Computed values

According to revPBE+D3, magnesite (MgCO3) has a cell volume (hexagonal axes) of 284.4 Å³, a number of formula units Z of 6 and a volume per atom of 9.480 Å³.

According to OFR2, SSe2 (P41212, tetragonal) has a cell volume of 308.2 Å³ and a number of atoms in the cell of 12.

According to MEAM (force field), Ti (P6/mmm, hexagonal) has a cell volume of 53.24 Å³ and a number of atoms in the cell of 3.

At the r²SCAN+U level, perovskite HoVO3 shows a cell volume of 221.6 Å³, a number of formula units Z of 4 and a volume per atom of 11.08 Å³.

At the HSE12s level, Ti3Cu (Fm-3m, cubic) (remark: doubtful: the cells may be in different spin or electronic states, so their differences needn't come from the stated change) shows a cell volume of 261.1 Å³ and a number of atoms in the cell of 16.

At the PET-MAD-S 1.6 (machine-learned potential) level, BeZn3Te4 (P-43m, cubic) shows a cell volume of 216.1 Å³ and a number of atoms in the cell of 8.

According to r2SCAN, W28Mo3N48 (P31m, trigonal) has a cell volume (Z = 1) of 866.6 Å³.

At the rev-vdW-DF2 level, Sc2SbAsO6 (R3, rhombohedral) shows a cell volume (hexagonal axes) of 464.7 Å³ and a number of atoms in the cell of 30.

According to r2SCAN, RhPtSn (Pnma, orthorhombic) has a cell volume (12 atoms) of 196.3 Å³.

At the PBEsol level, Ta2NbMoP4 (Pmm2, orthorhombic) shows a cell volume of 121.4 Å³ and a number of atoms in the cell of 8.

At the r2SCAN level, Pt2Sn3Bi3 (R-3, rhombohedral) shows a cell volume (hexagonal axes) of 1344 Å³, a number of atoms in the cell of 48 and a volume per atom of 27.99 Å³.

At the CHGNet 0.3.0 (machine-learned potential) level, TaAs (I41md, tetragonal) shows a cell volume of 141.1 Å³, a number of atoms in the cell of 8 and a volume per atom of 17.64 Å³.